First-principles data

We ran r²SCAN shifted to the HSE06 gap+SOC on RaSr2Po3 [P-3m1] and found that its calculated absorption onset relative to the band gap is 0.20 eV, its direct absorption onset at α = 10 μm⁻¹ is 2.18 eV, its direct absorption coefficient at 589 nm is 7.7 per μm and its ideal solar conversion efficiency of a 0.5 micron thick PV cell without phonon-assisted absorption is 25.7 %. When 2H-LiNbSe2 [P6_3/mmc, no. 194] is calculated with r²SCAN+rVV10, the crystallographic density Dx is 5.96 g/cm3, the formation energy with respect to competing phases is -33 meV/atom and the cohesive energy (E_coh) is 4.70 eV atom⁻¹. We ran HSE06+SOC on electrons in Sb2SiTe4 [R-3m] and found that its Seebeck coefficient α for a doping density of 1e+18/cm³ at 300 K is -312 uV/K, its Seebeck coefficient α for a doping density of 1e+19/cm³ at 300 K is -183 uV/K and its Seebeck coefficient α for a doping density of 1e+21/cm³ at 300 K is -66 uV/K. When La4Te3 [C2/m] is calculated with r²SCAN+rVV10, the worst-axis ρ0λ is 40.5 ×10⁻¹⁶ Ω m². We ran HSE06+SOC on CaBiCuS3 [P21/m] and found that its undoped Seebeck coefficient along the best-conducting direction at 600 K is -86 uV/K, its Seebeck coeff. (intrinsic, 2nd most conductive direction, 600 K) is -1106 uV/K, its Seebeck coeff. (intrinsic, 2nd most conductive direction, 900 K) is -756 uV/K, its zero-doping Seebeck coefficient at 600 K in the third most conductive principal direction is -981 uV/K and its zero-doping Seebeck coefficient at 900 K in the third most conductive principal direction is -525 uV/K. We ran r²SCAN+rVV10 on Cmcm BaCu4S3(010) on R-3m NaTmS2(0001) and found that its work per unit area to separate the interface into two free surfaces is 1.06 J/m^2, its shortest interatomic distance across the interface is 2.58 Å and its interface dipole is 1.47 eV. We ran r2SCAN on YAgAu4Al2 [R-3m] and found that its optical reflectivity R at 450 nm is 51 %, its optical reflectivity R at 550 nm is 67 %, its optical reflectivity R at 633 nm is 74 % and its optical reflectivity R at 650 nm is 76 %. When p-type carriers in SrBiCuSe3 [P2_1/m, no. 11] is calculated with HSE06+SOC, the Seebeck coefficient α for a doping density of 1e+18/cm³ at 900 K is 133 uV/K, the Seebeck coefficient α for a doping density of 1e+19/cm³ at 900 K is 468 uV/K, the Seebeck coefficient α for a doping density of 1e+20/cm³ at 900 K is 284 uV/K and the Seebeck coefficient α for a doping density of 1e+21/cm³ at 900 K is 85 uV/K. We ran r2SCAN on Ba2MgGe2O7 [P-421m] (at 300 K) and found that its 3rd-order/2nd-order force ratio in percent for thermal displacements with classical statistics is 16, its percentage contribution of four-phonon processes to the scattering of heat-carrying phonons is 9 and its percentage contribution of tunneling to thermal conductivity is 15. We ran r2SCAN on Pd6Zn [R-3m, no. 166] and found that its optical reflectivity R at 450 nm is 58 %, its optical reflectivity R at 550 nm is 63 %, its optical reflectivity R at 633 nm is 65 % and its optical reflectivity R at 650 nm is 65 %. We ran r²SCAN+rVV10 shifted to the HSE06 gap on Re2SCl8 [C2/m, no. 12] and found that its n(589 nm) at 26° from the a axis is 2.50, its index of refraction for b-polarized light (589 nm) is 2.66 and its index of refraction at 589 nm for light polarized 27° from the c-axis is 4.44. We ran r²SCAN+rVV10 on GaSi2O6 [P-1, no. 2] and found that its calculated direct gap Eg^dir is 3.36 eV. We ran GFN1-xTB (tight binding) on In4GaP4Sb [Imm2] (remark: without LO-TO splitting) and found that its top zone-centre optical mode is 351 cm-1. When Cu2Co2In3Sn [Pmm2, no. 25] (with the lattice vectors of Cu2Au2In3Sn) is calculated with LDA, the magnetization M is 0.3 μB per atom. When GdSI [Pmmn, no. 59] is calculated with r²SCAN+rVV10, the shear modulus G is 13.7 GPa, the elastic modulus (E) is 33.6 GPa, the Poisson's ratio is 0.23, the crystallographic density Dx is 5.02 g/cm3, the bulk modulus is 14.5 GPa and the universal anisotropy index A^U is 3.0. Measurements on GdSI (hexagonal, P-6) find a density of 4.98 g/cm³ (X-ray density). When AgAlSTe [Cc] is calculated with optB86b-vdW, the calculated band gap is 1.3 eV. When Tl2Ga2Se3Te [R3m] (+0.8% biaxial strain in the (0001) plane) is calculated with r²SCAN+D3(BJ) (remark: without LO-TO splitting), the top zone-centre optical mode is 282 cm-1. We ran r²SCAN+U on SrCoO2Br [Cmcm, no. 63] and found that its atomic volume is 19 Å³/atom. When Ca5PbTe6 [C2/m] is calculated with r²SCAN+rVV10, the ΔEf is -1.7 eV atom⁻¹. When CsBa2PaS5 [Immm, no. 71] is calculated with r²SCAN+rVV10, the ΔEf is -2.1 eV atom⁻¹. We ran SevenNet-0 (machine-learned potential) on GaGeO3 [P-31m, no. 162] (remark: without LO-TO splitting) and found that its top zone-centre optical mode is 701 cm-1. When C12H11N3OS [P-1, no. 2] is calculated with r²SCAN+rVV10, the hull distance is 274 meV/atom, the cohesive energy (E_coh) is 4.96 eV atom⁻¹ and the crystallographic density Dx is 1.46 g/cm3. When La2Rh3PdAs4 [P-4m2, no. 115] is calculated with r2SCAN, the net magnetization is 0.013 T and the spin polarization P at the Fermi energy is -3 %. We ran r2SCAN on Cu4GaAl [C2/m, no. 12] and found that its ΔEf is -0.1 eV atom⁻¹.